Computed values

r²SCAN predicts that monoclinic LiMnPd$_{14}$S$_{16}$ (Cm, No. 8) has a unit cell volume of 1116 Å³ and a number of atoms in the cell of 64.
r2SCAN+rVV10 predicts that tetragonal IO$_4$Sb$_2$Y (P4/mmm, No. 123) has a cell volume (8 atoms) of 136.6 Å³.
r2SCAN+rVV10 predicts that orthorhombic BaRaS$_4$Si (Pnma, No. 62) has a volume of the unit cell (28 atoms) of 761.9 Å³.
r²SCAN gives cubic Mg$_3$Sc (Fm$\bar{3}$m, No. 225) a volume of the conventional unit cell of 359.0 Å³ and a number of atoms in the cell of 16.
GGA-PBE predicts that L21 GaHfNi$_2$ has a volume of the conventional unit cell (16 atoms) of 225.8 Å³.
r2SCAN+rVV10 predicts that triclinic Ba$_4$O$_{26}$Ti$_{11}$ (P1, No. 1) has a cell volume V of 528.1 Å³ and a number of formula units Z of 1.
GGA-PBE gives ZrGe5N8 (R-3m) a conventional cell volume (hexagonal axes, Z = 3) of 473.7 Å³.
r2SCAN+rVV10 gives cubic BeCsO$_4$V (F$\bar{4}$3m, No. 216) a volume of the unit cell (Z = 4) of 455.8 Å³ and a volume per atom of 16.28 Å³.
r2SCANh gives tetragonal Cd$_8$Ge$_4$P$_{16}$Sn$_3$Zr (I$\bar{4}$, No. 82) a unit cell volume (64 atoms) of 1528 Å³.
r²SCAN gives orthorhombic MoTi$_3$ (Immm, No. 71) a cell volume (Z = 2) of 133.0 Å³.
GGA-PBE predicts that cubic C$_3$SiTa$_4$ (Pm$\bar{3}$m, No. 221) has a unit cell volume of 101.2 Å³ and a number of formula units Z of 1.
GGA-PBEsol gives HfGeSe4 (I41/a) a volume of the unit cell of 534.1 Å³, a number of atoms in the cell of 24 and a volume per atom of 22.25 Å³.